DFT results

ZnMgGe2O6 in C2/c, at a temperature of 600 K | r2SCAN | 50% thermal conductivity accumulation frequency 65 cm-1 | 90% thermal conductivity accumulation frequency 272 cm-1
Sr3BN3 in P4/mmm, at a temperature of 300 K | r2SCAN | 50% thermal conductivity accumulation frequency 71 cm-1 | 90% thermal conductivity accumulation frequency 230 cm-1
TaAg3S4 in P-43m, at a temperature of 300 K | r2SCAN+rVV10 | 50% thermal conductivity accumulation frequency 20 cm-1 | 90% thermal conductivity accumulation frequency 44 cm-1
BaSm2O4 in Pnma, at 300 K | r2SCAN | 50% thermal conductivity accumulation frequency 54 cm-1 | 90% thermal conductivity accumulation frequency 130 cm-1
VAsO4 in P2_1/c, at a temperature of 300 K | r2SCAN | 50% thermal conductivity accumulation frequency 103 cm-1 | 90% thermal conductivity accumulation frequency 392 cm-1
FeGeO3 clinopyroxene in C2/c, at 600 K | r2SCAN+U | 50% thermal conductivity accumulation frequency 65 cm-1 | 90% thermal conductivity accumulation frequency 193 cm-1
GeSi2As4 in I-42m, at a temperature of 600 K | r2SCAN | 50% thermal conductivity accumulation frequency 56 cm-1 | 90% thermal conductivity accumulation frequency 121 cm-1
SnP2N4 in Cmm2, at a temperature of 600 K | r2SCAN | 50% thermal conductivity accumulation frequency 54 cm-1 | 90% thermal conductivity accumulation frequency 225 cm-1